According to r2SCAN, Sr2La3Nb3O14 (C2) has a volume of the unit cell (Z = 2) of 646.4 Å³.
According to r2SCAN+rVV10, HfZrSe4S2 (Pm) has a volume of the unit cell of 180.2 Å³, a number of formula units Z of 1 and a volume per atom of 22.52 Å³.
At the PET-MAD-S 1.6+D3(BJ) (machine-learned potential) level, AgAuIn2Te4 (Fmm2) shows a volume of the unit cell of 1051 Å³ and a number of atoms in the cell of 32.
At the r2SCAN level, Cu2NiGe (P-3m1) shows a volume of the unit cell of 142.8 Å³, a number of formula units Z of 3 and a volume per atom of 11.90 Å³.
According to r2SCAN, SrBO2(ClO2) (Cm) has a volume of the unit cell (Z = 2) of 222.0 Å³.
According to r2SCAN, Co3PdGa4 (Pmmm) has a volume of the unit cell of 100.2 Å³ and a number of atoms in the cell of 8.
According to MACE-MPA-0 (machine-learned potential), Ca5OS4 (I4/mmm) has a volume of the unit cell (Z = 2) of 435.1 Å³.
According to r2SCAN, MnRh6Ga5 (Cmmm) has a volume of the unit cell (Z = 2) of 325.7 Å³ and a volume per atom of 13.57 Å³.
At the r2SCAN+U level, CrSnAsO6 (P42nm) shows a volume of the unit cell (18 atoms) of 186.1 Å³.
At the BLYP level, Mg3AlGaO6 (R3m) shows a volume of the unit cell (hexagonal axes) of 383.5 Å³, a number of formula units Z of 3 and a volume per atom of 11.62 Å³.
At the r2SCAN level, Ti5Ni4Pt (P4/mmm) shows a volume of the unit cell of 137.5 Å³ and a number of formula units Z of 1.
According to HSE06, ordered Sn0.25Ge0.5Si0.25 (I-42d) has a volume of the unit cell of 394.6 Å³ and a number of atoms in the cell of 16.
At the HSE06 level, Ru4Ge3Si (R3) shows a volume of the unit cell (hexagonal axes) of 330.2 Å³, a number of formula units Z of 3 and a volume per atom of 13.76 Å³.
According to r2SCAN+rVV10, Tl3In2I5 (C2/m) has a volume of the unit cell (Z = 2) of 831.0 Å³.
At the r2SCAN+rVV10 level, RbTl2BiSe3 (P213) shows a volume of the unit cell of 897.4 Å³, a number of atoms in the cell of 28 and a volume per atom of 32.05 Å³.
According to r2SCAN, SnOsS (Pmn21) has a volume of the unit cell of 109.5 Å³ and a number of formula units Z of 2.
At the MACE-MPA-0+D3(BJ) (machine-learned potential) level, Zn5SSe4 (R3m) shows a volume of the unit cell (hexagonal axes) of 664.3 Å³ and a number of formula units Z of 3.
According to r2SCAN, K2B12H3Br9 (R3) has a volume of the unit cell (hexagonal axes, 78 atoms) of 1756 Å³.
According to PET-OMat-S (machine-learned potential), MgCuW2O8 (P2) has a volume of the unit cell (12 atoms) of 137.2 Å³.
At the r2SCAN level, Sn2Ge2HfSi3O16 (Pmm2) shows a volume of the unit cell (24 atoms) of 236.1 Å³.
According to r2SCAN, Ag6GeO4(SO4) (I41/amd) has a volume of the unit cell (64 atoms) of 891.5 Å³ and a volume per atom of 13.93 Å³.
At the HSE06 level, K3AsSe4 (Pnma) shows a volume of the unit cell of 1063 Å³ and a number of formula units Z of 4.
According to PBEsol, SnZnSe2 (I-42d) has a volume of the unit cell (16 atoms) of 391.9 Å³ and a volume per atom of 24.49 Å³.
At the HSE06+D3 level, HgCdTeS (R3m) shows a volume of the unit cell (hexagonal axes) of 346.4 Å³, a number of formula units Z of 3 and a volume per atom of 28.87 Å³.